Computed values

formula & symmetry & system & experimental value & functional & result \\
\hline
TiSi2-type RuAl$_{2}$ & - & Ru-site Sr (SrRu), 1 in 8 & - & HSE06 & calculated energy gap between occupied and unoccupied states 0.000 eV; maximum local spin moment 0.001 μB \\
Ba$_{6}$IrPtAg$_{2}$ & R3, No. 146 & - & - & r²SCAN & Ba 5p orbital occupancy per atom 6.0; occupied Ba 5p band center relative to the Fermi level -14.04 eV; Ir 5d orbital occupancy per atom 8.9; occupied Ir 5d band center relative to the Fermi level -1.73 eV; Pt 5d orbital occupancy per atom 9.5; occupied Pt 5d band center relative to the Fermi level -2.79 eV \\
SnGe & P63mc & - & - & r²SCAN & total DOS at the Fermi energy calculated with SOC 0.01 per eV per atom \\
Sr$_{3}$O(CO$_{4}$) & I4/mcm, No. 140 & O-site S (SO), site 16l at 0.12 0.62 0.33, in the growth that favours it most & - & r2SCAN with HSE06 band edges & E$_{form}$ (E$_{F}$ at midgap) 2.35 eV \\
P21/m V2O5(001) on F-43m BN(110) & - & - & - & r2SCAN+rVV10 & work of separation per unit area 0.537 J/m2; shortest film–substrate distance 1.51 Å; interface dipole (ID) 0.369 eV \\
Ba$_{2}$EuNbO$_{6}$ & C2/c, No. 15 & at 300 K & - & r²SCAN & a-axis phonon thermal conductivity κ$_{ph}$ 1.4 W/m-K; lattice thermal conductivity along the b axis 1.4 W/m-K; κ$_{lat}$ (c axis) 1.4 W/m-K \\
CuTaS$_{3}$ & P2$_{1}$/m, No. 11 & - & - & HSE06 & calculated single-layer band gap 0.94 eV \\
MgBr2·6H2O & C2/m & - & formation enthalpy -575.4 kcal/mol for MgBr2(H2O)6, or -1.188 eV/atom (298 K) & r2SCAN+rVV10 & formation energy per atom -1.21 eV/atom \\
MgO & Fm-3m & Ga on Mg's site next to a vacancy of O & - & r²SCAN & E$_{b}$ for Ga$_{\mathrm{Mg}}^{1+}$ + Vac$_{\mathrm{O}}^{2+}$ -> (Ga$_{\mathrm{Mg}}$-Vac$_{\mathrm{O}}$)$^{3+}$ (positive = bound) -0.74 eV; E$_{b}$ for Ga$_{\mathrm{Mg}}^{1+}$ + Vac$_{\mathrm{O}}^{1+}$ -> (Ga$_{\mathrm{Mg}}$-Vac$_{\mathrm{O}}$)$^{2+}$ (positive = bound) -0.26 eV; E$_{b}$ for Ga$_{\mathrm{Mg}}^{1+}$ + Vac$_{\mathrm{O}}^{0}$ -> (Ga$_{\mathrm{Mg}}$-Vac$_{\mathrm{O}}$)$^{1+}$ (positive = bound) 0.90 eV; E$_{b}$ for Ga$_{\mathrm{Mg}}^{0}$ + Vac$_{\mathrm{O}}^{0}$ -> (Ga$_{\mathrm{Mg}}$-Vac$_{\mathrm{O}}$)$^{0}$ (positive = bound) 1.31 eV; E$_{b}$ for Ga$_{\mathrm{Mg}}^{1-}$ + Vac$_{\mathrm{O}}^{0}$ -> (Ga$_{\mathrm{Mg}}$-Vac$_{\mathrm{O}}$)$^{1-}$ (positive = bound) 0.87 eV \\
MgPd$_{2}$Sb & P6$_{3}$/mmc, No. 194 & - & - & r²SCAN & unscreened Drude plasma energy 4.81 eV; lowest unscreened intraband plasma energy over electric-field directions 4.29 eV; ħω of the lowest plasmon 12.11 eV; solar-weighted absorptance of an optically thick sample 49 %; visible light transmittance of a 10 nm film 28 %; hyperbolic spectral bandwidth Δ(ħω) 0.00 eV \\
Ti$_{2}$NiIrCu$_{2}$Al$_{2}$ & P-4m2, No. 115 & - & - & r²SCAN & total DOS at the Fermi energy calculated with SOC 0.62 per eV per atom; spin-orbit-corrected cohesive energy E$_{coh}$ 5.00 eV/atom \\
Ir2PdZn8 & Cmmm & - & - & r²SCAN & EFG V$_{zz}$ (Pd) -5.15 ×10²¹ V/m²; η of the EFG at Pd 0.18; Pd quadrupolar coupling magnitude 82.2 MHz; highest ν$_{NQR}$(Pd) 24.5 MHz \\
SrAl$_{4}$S$_{7}$ & Pmn2$_{1}$, No. 31 & at 600 K & - & r²SCAN & third-order force as a percentage of the second-order force for classical thermal displacements 24; four-phonon percentage of the total scattering rate of heat-carrying phonons 23; percentage contribution of tunneling to thermal conductivity 49 \\
GdMoN$_{3}$ & C2/c, No. 15 & at 300 K & - & r²SCAN & v$_{median}$ of heat carriers along the axis of largest κ 2.0 km s⁻¹; median heat-carrier lifetime in the most thermally conductive direction 14 ps \\
rutile TiO$_{2}$ & - & - & - & r²SCAN & Fröhlich electron-phonon coupling parameter for holes 2.56; hole polaron binding energy 246 meV; polaron-renormalised hole mass 3.7 m_e; ⟨ħω_LO⟩ 93 meV \\
CuNbS$_{3}$ & Pnma, No. 62 & - & - & r²SCAN & hole effective mass along [100] 0.61 m_e; b-axis hole effective mass 1.2 m_e; hole effective mass along c 6.1 m_e \\
LuVO$_{3}$ & Pnma, No. 62 & at 10 GPa & - & PET-OMat-S (machine-learned potential) & volume 10.7 Å³/atom \\
Y$_{5}$Al$_{2}$O$_{2}$ & Imma, No. 74 & - & - & r²SCAN & ρ 4.29 g/cm^3; E$_{compound}$ − E$_{competing}$ phases 99 meV atom⁻¹; cohesive energy (E$_{coh}$) 5.28 eV/atom; density of states at the Fermi energy 0.47 per eV per atom \\
PbNi$_{2}$V$_{2}$O$_{8}$ & I4$_{1}$cd, No. 110 & temperature: 300 & - & r2SCAN+U & relative weight of four-phonon processes in the scattering of heat-conducting phonons at room temperature (r2SCAN+U Boltzmann transport) 6.0 %; phonon mean free path at 50% cumulative lattice thermal conductivity at room temperature (BTE, r2SCAN+U) 49.1 nm \\
CaLaPd$_{4}$Ge$_{2}$ & P-6m2, No. 187 & - & - & r²SCAN & unscreened Drude plasma energy 5.50 eV; lowest unscreened intraband plasma energy over electric-field directions 2.35 eV; ħω of the lowest plasmon 11.99 eV; plasmonic quality factor −ε$_{1}$/ε$_{2}$ at 633 nm 0.39; solar-weighted absorptance of an optically thick sample 40 %; visible light transmittance of a 10 nm film 50 % \\
Zr$_{3}$AuZn$_{2}$ & P4/mmm, No. 123 & - & - & r²SCAN & unscreened Drude plasma energy 3.26 eV; lowest unscreened intraband plasma energy over electric-field directions 2.69 eV; ħω of the lowest plasmon 14.02 eV; plasmonic quality factor −ε$_{1}$/ε$_{2}$ at 633 nm 0.11; solar-weighted absorptance of an optically thick sample 43 %; visible light transmittance of a 10 nm film 25 % \\
BaMgSi & P4/nmm, No. 129 & - & - & r²SCAN & interband ε$_{2}$ at 0.5 eV 8.7; interband ε$_{2}$ at 0.75 eV 4.4; interband ε$_{2}$ at 1 eV 4.2; interband ε$_{2}$ at 1.25 eV 4.3; interband ε$_{2}$ at 1.5 eV 5.8; interband ε$_{2}$ at 2 eV 20 \\
Mg$_{4}$CdS$_{5}$ & P6$_{3}$/mmc, No. 194 & - & - & r2SCAN+rVV10 & net spin moment 0.00 μB per atom \\
Hf$_{2}$FePtBi$_{2}$ & I-42d, No. 122 & - & - & r²SCAN & vibrational contribution to the free energy at 50 K 25 meV atom⁻¹; vibrational contribution to the free energy at 100 K 20 meV atom⁻¹; vibrational contribution to the free energy at 200 K -4 meV atom⁻¹; vibrational contribution to the free energy at 298 K -38 meV atom⁻¹; vibrational contribution to the free energy at 600 K -187 meV atom⁻¹; vibrational contribution to the free energy at 1000 K -445 meV atom⁻¹ \\